Calculated properties

crystal & symmetry & system & functional & remark & electron work function [eV] & lab value \\
\hline
alpha-molybdenum disilicide & - & (103) facet & r2SCAN & - & 4.59 & MoSi2 (I4/mmm): work function 4.73 eV \\
rhombohedral Ni$_3$(O$_2$)$_4$ & R$\bar{3}$, no. 148 & (11$\bar{2}$0) facet, O termination above Ni$_2$O$_2$ & r2SCAN & - & 5.18 & - \\
orthorhombic La$_2$Rh & Pnma, no. 62 & (001) facet & r2SCAN & - & 2.26 & - \\
hexagonal CoSn & P6/mmm, no. 191 & (10$\bar{1}$3) facet, spin-unpolarized & RPBE & - & 4.33 & - \\
orthorhombic Pt$_5$Cu & Cmmm, no. 65 & (010) facet, 17.4 Å thick layer & r2SCAN & - & 5.65 & - \\
tetragonal UGeTe & I4/mmm, no. 139 & (100) facet, 6.1 Å thick layer & PBEsol & - & 3.89 & - \\
Sr$_4$RhAg & - & slab cut parallel to the (010) plane, thickness: approx. 14 Å, indexing: ordered cell, substitution: La for outermost Sr & PBEsol & - & 2.90 & - \\
rhombohedral Y$_8$Si$_3$AsTe$_4$ & R$\bar{3}$m, no. 166 & (0001) facet, a half layer of Te termination above 4 Y & r²SCAN+rVV10 & - & 4.74 & - \\
tetragonal WRhNi$_6$ & I4/mmm, no. 139 & (100) facet, 3.6 Å thick layer & HSE06 & doubtful & 4.74 & - \\
η-carbide-type Zr$_4$Pd$_2$O & - & (100) facet, Zr termination above 2 Pd & r2SCAN & - & 3.53 & - \\
hexagonal Y$_6$GaSb$_2$ & P$\bar{6}$2m, no. 189 & (10$\bar{1}$0) facet, 21.2 Å thick layer & r2SCAN & - & 3.15 & - \\
cubic TaMnFeAl & F$\bar{4}$3m, no. 216 & (110) facet, TaMnFeAl termination above TaMnFeAl & r2SCAN & - & 4.56 & - \\
rhombohedral CoB (cobalt monoboride) & R$\bar{3}$m, no. 166 & (10$\bar{1}$4) facet, spin-unpolarized & r2SCAN & - & 5.21 & - \\
Ba4CaMg & P4/mmm & (100) surface, ending in Ba2Mg over Ba2Ca & r2SCAN & - & 2.59 & - \\
ReCo2 & Fd-3m & (110) surface & r2SCAN & - & 4.55 & - \\
cubic MgNbRuAl & F$\bar{4}$3m, no. 216 & (110) facet, 4.4 Å thick layer & PBEsol & - & 4.16 & - \\
monoclinic Y$_4$CoPd & C2/c, no. 15 & (001) facet, 7.6 Å thick layer & r2SCAN & - & 2.91 & - \\
monoclinic Y$_2$RhSn & P2$_1$/m, no. 11 & (100) facet, 11.6 Å thick layer & r²SCAN+D3(BJ) & - & 3.85 & - \\
tetragonal Ho$_2$Au$_2$Sn & P4$_2$/mnm, no. 136 & (001) facet, Au termination above Sn & r2SCAN & - & 4.39 & - \\
tetragonal Ru$_3$CoNiAl$_5$ & P4mm, no. 99 & (110) facet, 6.3 Å thick layer & HSE06 & - & 4.80 & - \\
CrB-type YGe & - & (110) facet, 7.9 Å thick layer & optB88-vdW & - & 2.65 & - \\
TiCu4 & Pnma & (001) surface, 6.4 Å film & HSE06 & - & 4.66 & - \\
CoI$_2$ (cobalt iodide) & - & ultrathin sheet & PBEsol & doubtful & 4.45 & - \\
monoclinic Y$_5$Au$_2$ & C2/c, no. 15 & (111) facet & r2SCAN & - & 2.79 & - \\
rhombohedral Mn$_2$Cu$_3$Ga & R$\bar{3}$m, no. 166 & (02$\bar{2}$1) facet & r2SCAN & - & 4.36 & - \\
ErScNi & Pmc21 & (010) surface, no spin & r2SCAN & - & 2.81 & - \\
orthorhombic CoSn$_4$ & Ccce, no. 68 & (110) facet, 10.9 Å thick layer & HSE06 & - & 4.21 & - \\
hexagonal Pt$_2$ZrAl & P6$_3$/mmc, no. 194 & (0001) facet, Zr termination above Pt & r2SCAN & - & 2.75 & - \\
cubic Pd$_2$ZrIn & Fm$\bar{3}$m, no. 225 & (100) facet, a half layer of Pd termination above ZrIn & r2SCAN & - & 4.12 & - \\
orthorhombic WMn$_2$B$_4$ & Immm, no. 71 & (015) facet & r2SCAN & - & 4.54 & - \\
tetragonal BaScAu & P4/nmm, no. 129 & (101) facet, 12.1 Å thick layer & AM05 & - & 1.89 & - \\
tetragonal Zr$_2$Si (dizirconium silicide) & I4/mmm, no. 139 & (100) facet, 7.7 Å thick layer & LDA & - & 3.78 & - \\